First-principles data

When Cr2O3 (space group Immm) is calculated with r2SCAN+U, the cell volume V is 102.3 Å³ and the number of formula units Z is 2.
When SnNiNa2O4 (space group P2/m, No. 10) is calculated with r2SCAN+U, the volume of the unit cell is 89.76 Å³ and the number of atoms in the cell is 8.
When In2Ga2As2PSb (space group P2, No. 3) is calculated with r2SCAN meta-GGA, the unit cell volume is 210.9 Å³, the number of formula units Z is 1 and the volume per atom is 26.36 Å³.
When L21 GaFeCo2 is calculated with DFT-LDA, the cell volume V (16 atoms) is 174.6 Å³.
We ran r2SCAN+rVV10 on BeAl2Ge2As4 (space group P1) and found that its cell volume (72 atoms) is 1537 Å³.
We ran DFT (PBEsol) on AuSb (space group P21/m, No. 11) and found that its volume of the unit cell (Z = 2) is 87.38 Å³ and its volume per atom is 21.85 Å³.
We ran r2SCAN meta-GGA on AuNi3As2Se2 (space group P-3m1, No. 164) and found that its volume of the unit cell is 129.0 Å³ and its number of formula units Z is 1.
We ran PET-OMAD-S (machine-learned potential) on WZn2CaO6 (space group R3, No. 146) and found that its volume of the conventional unit cell (hexagonal axes) is 354.9 Å³ and its number of formula units Z is 3.
We ran PET-OMAD-S (machine-learned potential) on Al2AsP (space group R-3m, No. 166) and found that its volume of the unit cell (hexagonal axes) is 203.4 Å³, its number of formula units Z is 3 and its volume per atom is 16.95 Å³.
When CdGe2I6 (space group C2/m) is calculated with rVV10, the volume of the conventional unit cell is 659.9 Å³ and the number of formula units Z is 2.
We ran DFT (PBEsol) on ZrTa2MoSi2 (space group Fmm2) and found that its cell volume V is 386.8 Å³, its number of formula units Z is 4 and its volume per atom is 16.12 Å³.
When LiRb5SbAs (space group R3m, No. 160) is calculated with DFT (PBEsol), the unit cell volume (hexagonal axes) is 919.0 Å³ and the number of atoms in the cell is 24.